Simulation summary

1. cubic ScRu2Ga (space group Fm-3m, no. 225): r2SCAN meta-GGA conventional cell volume (16 atoms) 236.6 Å³